V(SO4)2 (space group No. 1); r²SCAN+U shifted to the HSE06 gap; computed absorption onset energy minus bandgap 0.02 eV; direct optical absorption onset E_onset at 10 μm⁻¹ 3.25 eV; α_direct at λ = 589 nm 0.00 per μm; ideal solar cell efficiency for a 0.5 μm thick absorber with direct absorption only 13.5 %
La3CoGe3 (space group No. 44); r2SCAN; compression modulus 67 GPa
LaYC3 (space group No. 199); r2SCAN; Drude plasma energy ħΩ_p 1.28 eV; vF,rms 1.85 ×10⁵ m/s; product of resistivity and mean free path 61.7 ×10⁻¹⁶ Ω m²
Pd3Cu13 (space group Amm2), (111) surface; r2SCAN; specific surface energy 1.53 J/m^2